1. LaPdPb [P-6m2, #187]: PET-OMAD-S (machine-learned potential) unit cell volume (Z = 1) 74.29 Å³
2. ScCu4In [F-43m, #216]: OFR2 unit cell volume (24 atoms) 340.7 Å³
3. wurtzite indium(III) antimonide: r2SCAN+D4 unit cell volume 139.3 Å³, number of atoms in the cell 4, volume per atom 34.83 Å³
4. Sc2GeB2 [P-6m2, #187]: r2SCAN unit cell volume (Z = 1) 68.70 Å³
5. SrCu2P [I-4m2, #119]: r2SCAN unit cell volume (Z = 2) 157.7 Å³
6. BaNiPF [P4/nmm, #129]: WC unit cell volume 145.8 Å³, number of formula units Z 2
7. InAlSb2 [P-4m2, #115]: PET-OMat-S+D3(BJ) (machine-learned potential) unit cell volume 127.7 Å³, number of formula units Z 1, volume per atom 31.92 Å³
8. Cs4CrSe2S2 [C2, #5]: r2SCAN unit cell volume (18 atoms) 701.5 Å³